Computed values

At the r²SCAN level, CN₅Ta₆ [Amm2, #38] shows a bulk resistivity at room temperature of 22 micro-ohm cm.